Computed values

## rhombohedral La$_2$PdAl (R3m)
r2SCAN meta-GGA results
magnitude of the Al quadrupole coupling constant: 6.97 MHz
highest-frequency Al NQR line: 2.09 MHz

## hexagonal ZrMn$_6$Ge$_5$Sb (P$\bar{6}$m2)
r2SCAN meta-GGA results
magnitude of the Mn quadrupole coupling constant: 33.8 MHz
highest-frequency Mn NQR line: 10.0 MHz
electric field gradient V$_{zz}$ at Sb: -23.8 ×10²¹ V/m²
Sb quadrupolar asymmetry parameter η$_Q$: 0.00
magnitude of the Sb quadrupole coupling constant: 313 MHz
highest-frequency Sb NQR line: 93.8 MHz

## tetragonal TiCuGaGe (P4/nmm)
r2SCAN meta-GGA results
magnitude of the Cu quadrupole coupling constant: 1.53 MHz
highest-frequency Cu NQR line: 0.766 MHz
electric field gradient V$_{zz}$ at Ga: -0.98 ×10²¹ V/m²
Ga quadrupolar asymmetry parameter η$_Q$: 0.00
magnitude of the Ga quadrupole coupling constant: 4.05 MHz
highest-frequency Ga NQR line: 2.03 MHz

## trigonal KLiSnF$_6$ (P$\bar{3}$1c)
r2SCAN meta-GGA results
magnitude of the Li quadrupole coupling constant: 0.036 MHz
highest-frequency Li NQR line: 0.018 MHz
electric field gradient V$_{zz}$ at Sn: 2.12 ×10²¹ V/m²
Sn quadrupolar asymmetry parameter η$_Q$: 0.00
electric field gradient V$_{zz}$ at F: 10.4 ×10²¹ V/m²
F quadrupolar asymmetry parameter η$_Q$: 0.15

## Ca2Ni4GaSn3 (P-4m2)
r2SCAN meta-GGA results
magnitude of the Ga quadrupole coupling constant: 7.85 MHz
highest-frequency Ga NQR line: 3.93 MHz

## trigonal ZnNb$_6$S$_8$ (P$\bar{3}$)
r2SCAN meta-GGA results
magnitude of the Nb quadrupole coupling constant: 25.7 MHz
highest-frequency Nb NQR line: 4.21 MHz

## orthorhombic CaPt$_5$As$_2$ (Immm)
r2SCAN meta-GGA results
magnitude of the As quadrupole coupling constant: 82.1 MHz
highest-frequency As NQR line: 41.2 MHz

## triclinic C$_{11}$H$_{18}$Cl$_2$N$_4$OZn (P$\bar{1}$)
r²SCAN+rVV10 results
magnitude of the O quadrupole coupling constant: 8.49 MHz
highest-frequency O NQR line: 2.31 MHz